Computed values

Crystal & Space group & Method & Result \\
\hline
Ti$_{3}$VCo$_{4}$ & No. 123 & r²SCAN & volume magnetization μ$_{0M}$ 0.53 T; spin polarization P at the Fermi energy 65 % \\
HfZrFeCo & F-43m & r²SCAN & volume 16.0 Å^3/atom \\